Formula	Theory	Result
PtPb4	r2SCAN meta-GGA	relative formation volume ΔV$_f$/V$_{elements}$ -1.29 %; formation energy (E$_{form}$) -80.5 kJ/mol; decomposition energy (compound minus competing phases) -21.5 kJ/mol; Young's modulus E 40.8 GPa; modulus of hydrostatic compression 51 GPa; shear modulus 15 GPa
PdIn with platinum occupying 3 out of 10 palladium sites	r2SCAN meta-GGA	relative formation volume ΔV$_f$/V$_{elements}$ -15.0 %; formation energy (E$_{form}$) -0.553 eV/atom; decomposition energy (compound minus competing phases) 0.042 eV/atom